DFT results

crystal, space group, theory, result
Cu3TaSe2S2, No. 35, PBE, volume of the conventional unit cell (16 atoms) 358.7 Å³; volume per atom 22.42 Å³
Y3Ag3Al8, No. 71, r2SCAN, volume of the conventional unit cell (28 atoms) 541.0 Å³